First-principles data

compound, symmetry, functional, result
VWRhPd, "Pmmm, #47", mBEEF, unit-cell volume 55.71 Å³; number of formula units Z 1
MgAl2SnO6, P-3m1, MACE-MPA-0+D3(BJ) (machine-learned potential), unit-cell volume 111.5 Å³; number of formula units Z 1; volume per atom 11.15 Å³
AlBAs2, "P-4m2, #115", PBEsol, unit-cell volume (8 atoms) 143.0 Å³; volume per atom 17.88 Å³
ordered Hg0.2Zn0.8Se0.8Te0.2, "Cm, #8", Stillinger-Weber (force field), unit-cell volume (20 atoms) 494.0 Å³
FrLuSe2, R-3m, PBEsol, unit-cell volume (hexagonal axes) 369.1 Å³; number of formula units Z 3
Pd3Se2, "R32, #155", HSE06, unit-cell volume (hexagonal axes) 282.1 Å³; number of atoms in the cell 15; volume per atom 18.80 Å³
SrPtSb, P-6m2, PBEsol, unit-cell volume (3 atoms) 78.30 Å³; volume per atom 26.10 Å³
Ti2SiC, "P4/mmm, #123", r2SCAN, unit-cell volume (Z = 1) 53.15 Å³
Bi3O4Cl, "C2/c, #15", r2SCANh, unit-cell volume 608.3 Å³; number of formula units Z 4
Co5Zn8, "I-43m, #217", r2SCAN, unit-cell volume 649.0 Å³; number of atoms in the cell 52
MoPtPdCu, "F-43m, #216", r2SCAN, unit-cell volume (Z = 4) 233.7 Å³
SrAlO2F, C2221, r2SCAN, unit-cell volume (Z = 4) 281.0 Å³
SnGe5, "Cm, #8", HSE06, unit-cell volume (12 atoms) 299.0 Å³
ordered Hf0.5Zr0.5PtSe2Te2, "Cm, #8", rVV10, unit-cell volume 637.9 Å³; number of atoms in the cell 24
AtI3, Cmc21, PET-MAD-S 1.6+D3(BJ) (machine-learned potential), unit-cell volume (16 atoms) 730.0 Å³
Ce2BiCuS5, "Pnma, #62", r2SCAN, unit-cell volume (Z = 4) 808.2 Å³
Mg6ZnInGa, "P-62c, #190", HSE06, unit-cell volume 375.2 Å³; number of atoms in the cell 18
K2ReCl3Br3, R3m, MACE-MPA-0 (machine-learned potential), "unit-cell volume (hexagonal axes, Z = 3) 854.0 Å³; volume per atom 31.63 Å³"
AgMn2GaTe4, "I-42m, #121", MS0, unit-cell volume 487.3 Å³; number of atoms in the cell 16
K2PbF4, "Pbam, #55", r2SCAN, unit-cell volume (14 atoms) 268.9 Å³
In6GaAs7, R3, HISS, "unit-cell volume (hexagonal axes, Z = 3) 1135 Å³"
YMoO3, "Pnma, #62", HSE06, unit-cell volume 241.6 Å³; number of formula units Z 4
TaWIrCo5, "Amm2, #38", PBEsol, unit-cell volume (16 atoms) 191.1 Å³
Sr3MgO4, "Pm-3m, #221", LDA, unit-cell volume (8 atoms) 119.0 Å³; volume per atom 14.88 Å³